DFT results

compound & symmetry & case & theory & remark & result \\
\hline
Cl9Cs5Nb2S4 & Immm & S vacancy & r2SCAN+rVV10 with HSE06 band edges & - & (-/0) charge transition level above the VBM 2.19 eV; (-/0) charge transition level below the CBM 0.49 eV \\
magnesium tantalate & P4_2/mnm & Ta self-interstitial & r2SCAN with HSE06 band edges & - & (3+/5+) charge transition level above the VBM 3.24 eV; (3+/5+) charge transition level below the CBM 1.17 eV; (0/+) charge transition level above the VBM 3.72 eV; (0/+) charge transition level below the CBM 0.69 eV \\
Cu2CdGeSe4 & Pmn21 & Li on Cd's site & r2SCAN with HSE06 band edges & - & (-/0) charge transition level above the VBM 0.05 eV; (-/0) charge transition level below the CBM 0.89 eV \\
AlMnSi & I4mm & N-for-Si substitution & r2SCAN with HSE06 band edges & further charges may be stable & (-/+) charge transition level above the VBM 0.92 eV; (-/+) charge transition level below the CBM 1.12 eV; (2-/-) charge transition level above the VBM 1.13 eV; (2-/-) charge transition level below the CBM 0.91 eV; (3-/2-) charge transition level above the VBM 1.26 eV; (3-/2-) charge transition level below the CBM 0.78 eV \\
rutile titanium dioxide & - & Cl interstitial defect & HSE06 & - & (-/+) charge transition level above the VBM 2.05 eV; (-/+) charge transition level below the CBM 1.35 eV \\
monoclinic HfO2 & P21/c & C on O's site next to Sr on Hf's site & r2SCAN & - & (2-/-) charge transition level above the VBM 2.87 eV; (3-/2-) charge transition level above the VBM 3.08 eV; (4-/3-) charge transition level above the VBM 3.47 eV \\
antifluorite lithium oxide & - & Cu-for-Li substitution & HSE06 & - & (0/+) charge transition level above the VBM 1.81 eV; (0/+) charge transition level below the CBM 4.84 eV \\
MgZn3Se4 & I-42m & Al on Zn's site, site 2b at 0 0 0.5 & DD-RSH-CAM & - & (0/+) charge transition level above the VBM 3.35 eV; (0/+) charge transition level below the CBM 0.03 eV \\
CdMgSe4Zn2 & I-42m & Cr-for-Mg substitution & HSE06 & - & (0/+) charge transition level above the VBM 0.71 eV; (0/+) charge transition level below the CBM 1.72 eV; (-/0) charge transition level above the VBM 2.42 eV; (-/0) charge transition level below the CBM 0.01 eV \\
CsKZrS3 & C2/c & Ba on Cs's site & r2SCAN+rVV10 with HSE06 band edges & further charges may be stable & (0/+) charge transition level above the VBM 2.25 eV; (0/+) charge transition level below the CBM 0.75 eV \\
wollastonite (CaSiO3) & P-1 & P on Si's site, site 2i at 0.23 0.11 0.31 & DD-RSH-CAM & - & (-/+) charge transition level above the VBM 7.15 eV; (-/+) charge transition level below the CBM 1.91 eV \\
Al3As5Ba3 & R-3c & O-for-As substitution, Wyckoff position 18e at (0.63, 0, 0.25) & r2SCAN+rVV10 with HSE06 band edges & - & (-/+) charge transition level above the VBM 1.49 eV; (-/+) charge transition level below the CBM 0.46 eV \\
2H-CuO2Y & - & Cl-for-O substitution & r2SCAN with HSE06 band edges & - & (0/+) charge transition level above the VBM 2.54 eV; (0/+) charge transition level below the CBM 1.41 eV; (-/0) charge transition level above the VBM 2.73 eV; (-/0) charge transition level below the CBM 1.21 eV \\
GeSc2Se4 & Fd-3m & Sc antisite on the Ge site & DD-RSH-CAM & - & (0/+) charge transition level above the VBM 1.25 eV; (0/+) charge transition level below the CBM 0.02 eV \\
Cd5S4Se & R3m & Tb-for-Cd substitution, crystallographic site 3a located at 0, 0, 0.8 & HSE06 & further charges may be stable; 4f levels left out & (0/+) charge transition level above the VBM 1.69 eV; (0/+) charge transition level below the CBM 0.02 eV \\
zirconium tungstate & P2_13 & Nb-for-Zr substitution & HSE06 & - & (0/+) charge transition level above the VBM 3.67 eV; (0/+) charge transition level below the CBM 1.51 eV; (-/0) charge transition level above the VBM 4.53 eV; (-/0) charge transition level below the CBM 0.65 eV \\
BiZn2VO6 & P-1 & Pb on Bi's site & HSE06 & - & (0/+) charge transition level above the VBM 1.26 eV; (0/+) charge transition level below the CBM 2.79 eV; (-/0) charge transition level above the VBM 1.43 eV; (-/0) charge transition level below the CBM 2.62 eV \\
Se2TeZn3 & Cc & Te vacancy & r2SCAN+rVV10 with HSE06 band edges & - & (0/2+) charge transition level above the VBM 1.03 eV; (0/2+) charge transition level below the CBM 1.24 eV \\
Ag2MgSiTe4 & I-42m & Ag antisite on the Mg site & r2SCAN+rVV10 with HSE06 band edges & - & (-/0) charge transition level above the VBM 0.14 eV; (-/0) charge transition level below the CBM 1.28 eV \\
Cu2MgSiS4 & Pmn21 & Co on Mg's site & HSE06 & - & (-/0) charge transition level above the VBM 2.01 eV; (-/0) charge transition level below the CBM 1.05 eV \\
aluminum nitride & - & Zn–S defect pair (Zn(Al)–S(N)) & r2SCAN & at or just beyond a band edge in HSE06 & (-/0) charge transition level above the VBM 5.08 eV \\
O8P2W & C2/m & O self-interstitial & HSE06 & - & (+/2+) charge transition level above the VBM 0.31 eV; (+/2+) charge transition level below the CBM 3.28 eV; (0/+) charge transition level above the VBM 1.25 eV; (0/+) charge transition level below the CBM 2.34 eV; (2-/0) charge transition level above the VBM 3.08 eV; (2-/0) charge transition level below the CBM 0.52 eV \\
Bi2Mg4O9 & P-3c1 & Mg vacancy, site 4d at 1/3 2/3 0.31 & HSE06 & - & (2-/0) charge transition level above the VBM 1.55 eV; (2-/0) charge transition level below the CBM 1.30 eV \\
HZO & Pc & Y-for-Zr substitution, compositionally ordered alloy & PBE0 & - & (-/0) charge transition level above the VBM 0.96 eV \\